DFT results

When BaO₂(001) covered by SrGa₄O₇(110) is calculated with r²SCAN+rVV10 with HSE06 band edges, the hole barrier from SrGa₄O₇ into BaO₂ is -0.601 eV and the electron barrier from BaO₂ into SrGa₄O₇ is -0.0830 eV.
When Ba2AlSbS5 in Pnma is calculated with r²SCAN+rVV10, the bulk modulus K is 34 GPa.
We ran r²SCAN on theta-TaN and found that its calculated bandgap energy is 0.0 eV. Measurements on TaN (ε, hexagonal B35) find a band gap of 0 eV (a metal, no gap).
When cubic Rh₃SmC in Pm3̄m is calculated with r²SCAN, the atomic volume is 15 Å3/atom.
When tetragonal Ru₅Al₄ in I4/mmm is calculated with GGA-PBEsol (remark: doubtful), the DOS near E_F (about ±0.2 eV) is 0.720 states/eV per atom.
When a neutral vacant sulfur site (Va_S) (next to 3 Pt) in trigonal PtHfS₂Se₂ in P3m1 (24-atom cell) is calculated with r²SCAN+D3(BJ), the mean outward relaxation of the nearest neighbours around the defect is 0.050 angstrom and the largest displacement magnitude among host-lattice atoms is 0.067 angstrom.
We ran r²SCAN on ScFeGa in Imma and found that its volume-normalized absorption cross section of a small nanosphere in water (400–700 nm) is 19 μm²/μm³ and its volume-normalized absorption cross section of a small nanosphere in water (700–1350 nm) is 5.9 μm²/μm³.
When a free-standing 2D crystal of tetragonal SiSe₂ in P4̄m2 (3 layers) is calculated with SCAN+rVV10, the cleavage energy E_cl is 0.2 J/m^2.
When Au(001) on top of TiO₂(101) (rutile type) is calculated with r²SCAN+rVV10 with HSE06 band edges, the n-type barrier height is 0.612 eV. In the lab, Au on TiO2 shows a Schottky barrier for electrons of 1.1 eV (approximate).
When holes in Li3PrBi2 in P-3m1 is calculated with HSE, the maximum S²σ/τ at 300 K is 4.4 ×10¹⁰ W/(m K² s), the maximum S²σ/τ at 600 K is 16 ×10¹⁰ W/(m K² s) and the maximum S²σ/τ at 900 K is 33 ×10¹⁰ W/(m K² s).
We ran r²SCAN+rVV10 on CuCd2AlSe4 in I-42m and found that its theoretical density is 5.31 g/cm³, its formation energy ΔE_cp relative to the most competing phases is 13 meV/atom and its cohesive energy is 3.39 eV per atom.
When trigonal RhPtMnO₆ in P3̄1c is calculated with r²SCAN, the worst-axis ρ_0λ is 59.4 ×10⁻¹⁶ Ω m² and the transport spin polarization is -99 %.